Calculations on Ta2NbWB4 in Amm2 with r²SCAN yield an optical dielectric constant (real part, 633 nm) of -1.3 and an imaginary part of the relative permittivity at 633 nm of 22.
With r²SCAN, we obtain for Sr4CuAu3 in Pmm2 a B_0 of 39 GPa.
With diffusion Monte Carlo on cohesion (with LDA's fixed nodes, against r2SCAN), we obtain for K3I2Br in P-3m1 a DMC correction to the cohesive energy of 0.12 eV per atom.
With r²SCAN, we obtain for cubic In4PSb3 in P-43m a κ_l,avg (300 K) of 11.56 W/m-K and an average lattice thermal conductivity of the isotopically pure crystal at 300 K of 11.61 W/m-K.
With rev-vdW-DF2, we obtain for trigonal GeS7Sb4 in P-3m1 ((0001) biaxial strain, ε = +0.75%) (remark: doubtful: the gap is so narrow that the bands may be inverted) a CBM effective mass of 0.20 m0.
Calculations on hexagonal AuInSm in P-62m with r²SCAN yield a number of 5d electrons per samarium atom in filled states of 2.2, a normalized first moment of the occupied Sm 5d projected density of states about E_F of -2.45 eV, a number of 5d electrons per gold atom in filled states of 9.5, a normalized first moment of the occupied Au 5d projected density of states about E_F of -5.18 eV, a number of 5s electrons per indium atom in filled states of 1.2 and a normalized first moment of the occupied In 5s projected density of states about E_F of -5.88 eV.
Calculations on trigonal GeOSn in P3m1 with DFT-LDA yield an average volume per atom of 16.9 A^3/atom.
With r2SCAN+U, we obtain for rhombohedral Cr4Li3O8 in R-3m an electron DOS effective mass of 12 m0, a conduction band effective density of states N_c at 300 K of 1.1e+21 cm^-3, an energy separation to the next conduction band of the same spin of 1.79 eV, an effective mass of a hole (m*_h) of 3.9 m0, a hole DOS effective mass of 5.0 m0 and a N_V (300 K) of 2.8e+20 cm^-3.